First-principles data

NaNbS2 (P6_3/mmc, No. 194) was studied in r2SCAN meta-GGA, where its cell volume V equals 143.0 Å³ and its number of formula units Z equals 2.
Within DFT (PBEsol), Nb3Ru (P4/mmm, No. 123) is found to have a conventional cell volume (Z = 1) of 65.12 Å³.
CaHg3As6O18Br2 (P1, No. 1) was studied in r2SCAN meta-GGA, where its cell volume equals 446.7 Å³, its number of formula units Z equals 1 and its volume per atom equals 14.89 Å³.
ThCr2Si2-type BaRu2As2 was studied in r2SCAN meta-GGA, where its cell volume equals 215.2 Å³, its number of atoms in the cell equals 10 and its volume per atom equals 21.52 Å³.
Within r2SCAN meta-GGA, RuAl2 (I4/mmm, No. 139) is found to have a unit-cell volume (Z = 2) of 82.32 Å³ and a volume per atom of 13.72 Å³.
CuMg4As3 (P-6m2) was studied in revPBE, where its volume of the conventional unit cell equals 181.1 Å³, its number of formula units Z equals 1 and its volume per atom equals 22.64 Å³.
Within r2SCAN meta-GGA, KLiOs2O6 (P63/mmc) is found to have a unit cell volume of 261.6 Å³, a number of atoms in the cell of 20 and a volume per atom of 13.08 Å³.
Al2PSb (P3m1) was studied in revTPSS, where its volume of the unit cell equals 98.90 Å³ and its number of formula units Z equals 1.
ordered Sc0.25In0.75N (P3m1, No. 156) was studied in DFT (PBE), where its volume of the conventional unit cell equals 127.8 Å³ and its number of atoms in the cell equals 8.
Pt4S3SeTe4 (P3m1, No. 156) was studied in rev-vdW-DF2, where its volume of the conventional unit cell equals 264.1 Å³ and its number of formula units Z equals 1.
Nb2W7C8O2 (R3m, No. 160) was studied in r2SCAN meta-GGA, where its unit cell volume (hexagonal axes, 57 atoms) equals 618.4 Å³ and its volume per atom equals 10.85 Å³.
Within r2SCAN meta-GGA, MoO(SO4) (P4/n, No. 85) is found to have a unit-cell volume (Z = 2) of 159.2 Å³ and a volume per atom of 11.37 Å³.
Within r2SCAN meta-GGA, MgP2O6 (P-31m) is found to have a conventional cell volume of 77.48 Å³, a number of formula units Z of 1 and a volume per atom of 8.609 Å³.
Within r²SCAN+SOC, LaBrClI (Pm, No. 6) is found to have a conventional cell volume (Z = 2) of 259.2 Å³.
Within PET-OMat-S (machine-learned potential), HfCo2Si2 (I4/mmm, No. 139) is found to have a volume of the conventional unit cell (10 atoms) of 133.6 Å³.
Y2Rh3Ga9 (Cmcm, No. 63) was studied in r2SCAN meta-GGA, where its volume of the unit cell (Z = 4) equals 921.8 Å³.